DFT results

## NbTaSb<sub>2</sub>O<sub>10</sub> (space group Amm2)
r2SCAN results
mean atomic volume: 16.8 Å^3/atom

## La2Co2Ge2C (space group C2/m)
r2SCAN results
mean atomic volume: 18.4 Å^3/atom

## SnTiO3 (space group P21/m)
MVS results
remark: doubtful
direction-averaged hole mass m<sub>h</sub> (harmonic mean): 1.119 m_0

## NbLuO<sub>3</sub> (space group Ima2)
HSE06 results
calculated energy band gap: 2.21 eV

## VN(100) (Fm-3m)/Y<sub>2</sub>GeO<sub>5</sub>(10-1) (C2/c)
r2SCAN+rVV10 results
shortest nearest-neighbor distance across the interface: 1.98 Å
interface dipole Δ: -0.300 eV

## W<sub>3</sub>NbTa<sub>4</sub> (space group Pmmm)
r2SCAN results
elastic constant C<sub>11</sub>: 341 GPa
elastic constant C<sub>12</sub>: 188 GPa
elastic constant C<sub>13</sub>: 183 GPa
elastic constant C<sub>22</sub>: 319 GPa
elastic constant C<sub>23</sub>: 207 GPa
elastic constant C<sub>33</sub>: 322 GPa

## ferric oxychloride (space group Pmmn), at 300 K
r2SCAN+U+rVV10 results
lattice thermal conductivity along the a axis within a single 100 nm grain: 9.0 W m-1 K-1
b-axis κ<sub>ph</sub> within one 100 nm crystallite: 7.7 W m-1 K-1
phonon thermal conductivity in the c direction inside one 100 nm grain: 0.66 W m-1 K-1

## Mn<sub>2</sub>LaP<sub>2</sub> (space group I4/mmm)
r2SCAN results
mass density: 5.57 g/cm3
decomposition energy ΔE<sub>d</sub> (compound minus competing phases): 9 meV/atom
cohesive energy: 4.48 eV/atom
density of states at the Fermi energy: 0.45 per eV per atom

## Pu<sub>3</sub>TlCs<sub>4</sub>O<sub>12</sub> (space group I4/mmm)
r2SCAN+U results
net μ<sub>spin</sub> (SOC): 2.89 μB per formula unit

## CuRu<sub>2</sub>La<sub>3</sub> (space group P4/mmm)
r2SCAN results
CIELAB lightness L*: 80
CIE a*: -1
yellowness (b*): 1
C*: 2

## ZrRhAs (space group F-43m)
r2SCAN shifted to the HSE06 gap results
direct optical absorption coefficient α at λ = 589 nm: 6.2 per μm
ideal solar cell efficiency η (thickness L = 0.5 μm, direct absorption): 19.4 %

## Zn<sub>2</sub>Y<sub>5</sub>Te<sub>2</sub> (space group Cmce)
r2SCAN+rVV10 results
electric field gradient V<sub>zz</sub> at Zn: 2.56 ×10²¹ V/m²
EFG asymmetry parameter η at the Zn site: 0.46
Zn NQCC (absolute value): 7.55 MHz
highest zero-field quadrupole resonance frequency of the Zn nuclei: 2.18 MHz
electric field gradient V<sub>zz</sub> at Te: -3.52 ×10²¹ V/m²
EFG asymmetry parameter η at the Te site: 0.61

## Ca6PdBi2 (space group P-62m)
r2SCAN+rVV10 results
calcium 3d density of states at the Fermi energy per eV per calcium atom: 0.33
palladium 4d density of states at the Fermi energy per eV per palladium atom: 0.047
bismuth 6s density of states at the Fermi energy per eV per bismuth atom: 0.006
bismuth 6p density of states at the Fermi energy per eV per bismuth atom: 0.16

## Ba2Ru4Ge3As (space group Amm2)
r2SCAN results
elastic constant C<sub>44</sub>: 47.0 GPa
elastic constant C<sub>55</sub>: 46.9 GPa
elastic constant C<sub>66</sub>: 53.8 GPa

## Pb4GeSe3Te2 (space group R3m), on the lattice of Pb4SnSe3Te2
DD-r2SCANH results
remark: doubtful: the cells may differ in a second way, such as a distortion that only some of them made, so their differences needn't come from the stated change
calculated energy band gap: 1.00 eV

## AuCuRhLa<sub>2</sub> (space group P2<sub>1</sub>/m)
r2SCAN results
mean atomic volume: 23.2 Å^3/atom

## K<sub>3</sub>SbTe<sub>3</sub> (space group P2<sub>1</sub>3)
r2SCAN and r2SCAN+rVV10 results
electronic dielectric constant: 4.83
ε<sub>0</sub> − ε<sub>∞</sub>: 3.17
refractive index: 2.20
birefringence magnitude: 0.000
sub-gap reflectivity R: 0.140
electronic polarizability: 36.6 Å³ per formula unit

## vacancy-ordered double perovskite cesium hexaiodotellurate, Nb on the Te site (Nb<sub>Te</sub>)
r2SCAN+rVV10 with HSE06 band edges results
(1+/0) CTL above the VBM: 0.80 eV
donor ionization energy (1+/0): 0.97 eV

## Au<sub>2</sub>Ta (space group I4/mmm)
LDA results
D(E) averaged from about 0.2 eV below to about 0.2 eV above E<sub>F</sub>: 0.675 states/eV per atom
average Fermi velocity: 3.914 10⁵ m/s

## Si<sub>2</sub>N<sub>2</sub>O(100) (Cmc2<sub>1</sub>) covered by GdScO<sub>3</sub>(110) (Pnma)
r2SCAN+rVV10 with HSE06 band edges results
remark: 4f levels left out
band offset VBM(film) − VBM(substrate): 0.08 eV
band offset CBM(film) − CBM(substrate): -0.28 eV

## Ni<sub>15</sub>CrSb<sub>4</sub> (space group P4/mmm)
r2SCAN results
N(E<sub>F</sub>) with SOC: 0.75 per eV per atom

## K3NaSr3Mn12Ga4As14Te2 (space group P-3m1)
r2SCAN results
calculated energy band gap: 0.28 eV

## BaPdS2O6 (space group C2/c)
PBEsol results
lowest zone-center optical phonon frequency (negative if imaginary): 26.94 cm⁻¹
average electronic part of the relative permittivity: 3.651
n<sub>∞</sub> (orientational average): 1.911

## VMg<sub>2</sub>F<sub>6</sub> (space group P4<sub>2</sub>/mnm)
r2SCAN+U results
average Mg Bader charge: 1.80 e
average V Bader charge: 1.62 e
average F Bader charge: -0.87 e

## SnAl<sub>2</sub>MgN<sub>4</sub> (space group P-42<sub>1</sub>c)
r2SCAN results
net magnetic moment μ: 0.00 μ_B/atom

## TiCa<sub>6</sub>O<sub>8</sub> (space group Fm-3m), at 600 K
r2SCAN results
percentage ratio of third-order to harmonic forces under classical thermal sampling: 20
Γ<sub>4ph</sub> as a percentage of Γ<sub>total</sub> for heat-carrying phonons: 9
wave-like tunneling share of κ<sub>L</sub> in percent: 18

## GaAuHf (space group P-62m)
HSE06 results
D(E) averaged from about 0.2 eV below to about 0.2 eV above E<sub>F</sub>: 0.414 states/eV per atom

## LaAgTe2 (space group P-421m)
r2SCAN+rVV10 results
hull distance: 85 meV/atom
cohesive energy: 4.25 eV/atom
mass density: 6.33 g/cm3
spin-orbit-corrected formation energy per atom: -1.139 eV/atom

## Mg2Zn3S4Te (space group R3m)
PBEsol results
mean atomic volume: 22.2 Å^3/atom

## SnHgAg<sub>2</sub>I<sub>6</sub> (space group P1)
r2SCAN+rVV10 results
formation energy from the elements: -0.34 eV/atom

## Ni<sub>2</sub>LaMgP<sub>2</sub> (space group P-3m1), -1% biaxial strain in the (11-20) plane
MACE-MPA-0 (machine-learned potential) results
lowest zone-center optical phonon frequency (negative if imaginary): 95.33 cm⁻¹

## Y3Ru2In (space group Cmcm), (100) surface
r2SCAN+rVV10 results
specific surface energy: 1.47 J/m²